Calculated properties

Calculations on C12H12I2N2Zn [C2/c] with r²SCAN+rVV10 yield an energy above hull (E_hull) of 138 meV/atom, an energy of cohesion of 4.78 eV atom⁻¹, a calculated density of 2.39 g/cm^3 and a heat of formation with spin-orbit effects included of -0.135 eV atom⁻¹.
With r²SCAN, we obtain for CrAgBaSe3 [P2_1/m] an energy above hull (E_hull) of 52 meV/atom, an energy of cohesion of 3.81 eV atom⁻¹ and a calculated density of 6.10 g/cm^3.
With r²SCAN+rVV10, we obtain for dipotassium sodium citrate [P-1] an energy above hull (E_hull) of 104 meV/atom, an energy of cohesion of 4.97 eV atom⁻¹ and a calculated density of 2.13 g/cm^3.
With r²SCAN+U, we obtain for V4O7F5 [P1] an energy above hull (E_hull) of 7 meV/atom and a calculated density of 3.50 g/cm^3.
With r²SCAN+U, we obtain for Cr2Al16Y7Ca5Si2O48 [P1] an energy above hull (E_hull) of 32 meV/atom and a calculated density of 4.18 g/cm^3.
Calculations on Mn3CrSn2P6O24 [P1] with r²SCAN+U yield an energy above hull (E_hull) of 101 meV/atom, a calculated density of 3.83 g/cm^3 and a heat of formation with spin-orbit effects included of -2.265 eV atom⁻¹.
With r²SCAN+rVV10, we obtain for MgBaSe2 [Pnma] an energy above hull (E_hull) of 24 meV/atom, an energy of cohesion of 4.28 eV atom⁻¹ and a calculated density of 4.73 g/cm^3.
Calculations on UDy2Rb2S6 [C2/m] with r²SCAN+rVV10 (remark: 4f levels left out) yield an energy above hull (E_hull) of 7 meV/atom, a calculated density of 4.76 g/cm^3 and a total mag. moment w/o 4f contribution of 0.00 μB per formula unit.
Calculations on SnCs3Ge2Cl9 [P-3m1] with r²SCAN+rVV10 yield an energy above hull (E_hull) of 43 meV/atom, an energy of cohesion of 3.34 eV atom⁻¹, a calculated density of 3.60 g/cm^3 and a heat of formation with spin-orbit effects included of -1.617 eV atom⁻¹.
With r²SCAN, we obtain for PdIrF6 [R-3] an energy above hull (E_hull) of 0.0 meV/atom, an energy of cohesion of 3.65 eV atom⁻¹, a calculated density of 6.50 g/cm^3 and a heat of formation with spin-orbit effects included of -1.614 eV atom⁻¹.
Calculations on Rb3OBr [Pnma] with r²SCAN+rVV10 yield an energy above hull (E_hull) of 0.0 meV/atom, an energy of cohesion of 2.85 eV atom⁻¹ and a calculated density of 3.79 g/cm^3.
Calculations on Cd3CaCs4Br12 [Im-3m] with r²SCAN+rVV10 yield an energy above hull (E_hull) of 15 meV/atom, an energy of cohesion of 3.03 eV atom⁻¹ and a calculated density of 4.58 g/cm^3.
With r²SCAN+rVV10, we obtain for PdSb2S4 [P2_1/c] an energy above hull (E_hull) of 0.0 meV/atom, an energy of cohesion of 3.55 eV atom⁻¹, a calculated density of 4.89 g/cm^3 and a heat of formation with spin-orbit effects included of -0.355 eV atom⁻¹.
Calculations on TaK3I2Cl6 [C2/m] with r²SCAN+rVV10 yield an energy above hull (E_hull) of 60 meV/atom, an energy of cohesion of 3.57 eV atom⁻¹, a calculated density of 3.11 g/cm^3 and a heat of formation with spin-orbit effects included of -1.742 eV atom⁻¹.
With r²SCAN+rVV10, we obtain for C6H6BrFeNO3S2 [P2_1/c] an energy above hull (E_hull) of 263 meV/atom, an energy of cohesion of 4.68 eV atom⁻¹ and a calculated density of 2.13 g/cm^3.
With r²SCAN, we obtain for Li2CdSiO4 [Pnma] an energy above hull (E_hull) of 0.0 meV/atom, an energy of cohesion of 4.92 eV atom⁻¹ and a calculated density of 4.11 g/cm^3.